Task: estimate the r²SCAN result for Na3Ir(NO2)6 (space group R-3m).
Answer: crystallographic density Dx 3.33 g/cm^3, decomposition energy (negative if stable) 72 meV/atom and E_coh 4.08 eV atom⁻¹